First-principles data

[r2SCAN with HSE06 band edges] Al7BN8 [Cm], interstitial P, in the growth that favours it most: midgap formation energy = 4.27 eV
[hybrid DFT (HSE06)] Cu₂CdGeTeS₃ [Cm, monoclinic], missing germanium atom: trap level Et − Ev (+2/+1) = 0.54 eV, trap depth Ec − Et (+2/+1) = 0.66 eV, trap level Et − Ev (-1/-2) = 0.96 eV, trap depth Ec − Et (-1/-2) = 0.24 eV
[rVV10] CClN [I4mm, tetragonal]: conduction-band effective mass = 0.89 m0
[r2SCAN+U] FeIn(BO₃)₂ [R3̄, rhombohedral]: bulk modulus K = 185 GPa
[r2SCAN+U+rVV10] V₃OF₁₁ [P2₁, monoclinic]: electron effective mass along the a axis = 17 m0, electron effective mass along b = 19 m0
[r2SCAN+rVV10] amorphous N55Si45 at 2.443 g/cm³ (remark: a learned potential made the glass): minimum thermal conductivity at 300 K (Cahill-Pohl model) = 1.4 W m⁻¹ K⁻¹, Cahill-Pohl minimum thermal conductivity at high temperature = 1.9 W m⁻¹ K⁻¹, longitudinal sound velocity vl = 8.97 km/s, transverse sound velocity = 5.46 km/s
[r2SCAN+U] Na₄Ni(P₂O₇)F₂ [Imma, orthorhombic]: c-axis hole mass mh,c = 11 m0, hole effective mass along a = 15 m0
[r2SCAN shifted to the HSE06 gap] LiYb(CN₂)₂ [Pbcn, orthorhombic]: long-wavelength refractive index = 1.98, high-frequency dielectric constant = 3.91, real refractive index (589 nm) = 2.07, long-wavelength birefringence = 0.628, birefringence at a wavelength of 589 nm = 0.698, V-number = 11
[r2SCAN + spin-orbit coupling] BaSe₃ [Cmcm, orthorhombic]: energy separation of the spin-split valence bands = 0.00 meV, spin-splitting coefficient αVB = 0.00 eV Å, spin splitting of the conduction band = 0.00 meV, spin-splitting strength α in the conduction band = 0.00 eV Å
[DFT (r2SCAN)] RbNa₂HgF₈ [P1̄, triclinic]: magnitude of the Na quadrupole coupling constant = 2.94 MHz, Na NQR frequency ν_NQR (highest line) = 1.48 MHz
[DFT (r2SCAN)] AgPtTeO₆ [C2/c, monoclinic], absolute temperature 300 K: frequency below which phonons contribute 50% of κL in 100 nm grains = 72 cm⁻¹, frequency below which phonons contribute 90% of κL in 100 nm grains = 170 cm⁻¹
[DFT (r2SCAN)] YCu4Au8 [I4/mmm]: number of 4d electrons per yttrium atom in filled states = 2.0, yttrium 4d band centre (filled states only, Fermi level at zero) = -3.48 eV, number of 3d electrons per copper atom in filled states = 9.8, copper 3d band centre (filled states only, Fermi level at zero) = -2.67 eV, number of 5d electrons per gold atom in filled states = 9.7, gold 5d band centre (filled states only, Fermi level at zero) = -4.70 eV
[DFT (r2SCAN)] CaRhBi₂ [P4/nmm, tetragonal]: calculated bandgap = 0.00 eV
[r2SCAN with HSE06 band edges] Ag₂SiO₃ [P2₁2₁2₁, orthorhombic], fluorine substituting for oxygen, lattice site 4a (0.1 0.94 0.96), host decomposition products as atomic reservoirs (remark: further charges may be stable): midgap formation energy = 0.98 eV
[r2SCAN+rVV10] In₂NbBr₄Cl₂ [C2/m, monoclinic]: electron density-of-states effective mass = 2.9 m0, electron effective density of states (Nc) at 300 K = 1.2e+20 per cm³, spacing of the two lowest conduction bands in the spin channel of the CBM = 0.01 eV, mh* = 2.0 m0, density of states effective mass of holes = 3.0 m0, Nv at 300 K = 1.3e+20 per cm³
[DFT (r2SCAN)] O-terminated diamond(100)/CoSi interface: energy per unit interface area = -0.70 J/m²
[MACE-MPA-0 (machine-learned potential)] Ta [Fd3̄m, cubic]: energy per atom referenced to the Cccm structure = 25.18 meV/atom
[the Bethe-Salpeter equation for an X-ray absorption spectrum (on r2SCAN's bands)] Zn₃(AsO₄)₂ [P2₁/c, monoclinic] (remark: at one of O's 8 sites): BSE absorption cross-section at the first O K-edge peak = 1.58 Mb
[DFT (r2SCAN)] MnIn₂PuO₈ [Cmmm, orthorhombic]: electron density-of-states effective mass = 1.2 m0, electron effective density of states (Nc) at 300 K = 3.5e+19 per cm³, spacing of the two lowest conduction bands in the spin channel of the CBM = 0.29 eV, spin splitting between the conduction band edges = 0.78 eV, mh* = 1.7 m0, density of states effective mass of holes = 1.5 m0
[rVV10] Na₃Ca₃AsSb₂ [P6̄2m, hexagonal]: elastic Debye temperature θD = 292.9 K
[r2SCAN + spin-orbit coupling] ScSe2 [C2/m] (remark: The undoped crystal's own electrons and holes change the coefficient by 10 μV/K or more up to 10¹⁹ per cm³ at 600 K and up to 10¹⁹ at 900 K, and the second set's often at heavier doping and lower temperature too. Those values hang on the gap, and on giving electrons and holes the same relaxation time. r2SCAN usually makes a gap too narrow. HSE06 gives these bands a gap of 0.87 eV): number density of carriers of each sign without doping at 300 K = 9.7e+15 per cm³, number density of carriers of each sign without doping at 600 K = 1.3e+18 per cm³, number density of carriers of each sign without doping at 900 K = 9.2e+18 per cm³
[DFT (r2SCAN)] Sc6Rh5Si [Cmmm]: average Bader charge of Sc = 1.57 e, average Bader charge of Rh = -1.60 e, average Bader charge of Si = -1.38 e
[WC] Tl₂In₃Br₃I₂ [C2/m, monoclinic] (remark: doubtful: it includes the strain energy of another functional's geometry): formation energy per atom = -0.67 eV atom⁻¹
[DFT (r2SCAN)] Ta₂CrSi₆ [C222, orthorhombic]: number of 5d electrons per tantalum atom in filled states = 4.5, tantalum 5d band centre (filled states only, Fermi level at zero) = -3.19 eV, number of 3d electrons per chromium atom in filled states = 5.4, chromium 3d band centre (filled states only, Fermi level at zero) = -2.29 eV, number of 3p electrons per silicon atom in filled states = 2.7, silicon 3p band centre (filled states only, Fermi level at zero) = -4.81 eV
[DFT (r2SCAN)] LaCo2B6 [Immm]: modulus of elasticity in shear = 161 GPa, Young's modulus = 390 GPa, Poisson's ratio (μ) = 0.22, ρ_calc = 6.41 g/cm^3, bulk modulus = 228 GPa, universal elastic anisotropy index = 0.28
[hybrid DFT (HSE06)] rhombohedral LaAlO3 [R-3c], Hf on Al's site next to N on O's site: association energy (neutral defects, energy released on pairing) = 3.84 eV
[DFT (r2SCAN)] Ca₆AuZn₅ [Cmmm, orthorhombic]: real relative permittivity (n² − k²) at 633 nm = -4.7, imaginary part of the dielectric function at 633 nm = 4.8
[DFT (r2SCAN)] HfZr₂Co₉ (011̄2) surface [R3̄m, rhombohedral]: surface energy per unit area = 2.23 J/m²
[DFT (r2SCAN)] RbAg₂HfF₈ [C2/m, monoclinic]: magnetic moment at the Ag site = 0.30 μB
[r2SCAN+U] CoPO4 [Pnma]: shortest P–O bond length = 1.53 Å, shortest Co–O bond length = 1.85 Å
[DFT (PBEsol)] Ag2Cu7Al3 [Imm2], neutral Cu vacancy (site 2 of 4), 36-atom cell: density of states N(E) averaged over approximately EF ± 0.4 eV = 0.273 states/eV per atom
[r2SCAN+rVV10] Pb2Zr3S8 [C2/m]: elastic stiffness C46 = 3.1 GPa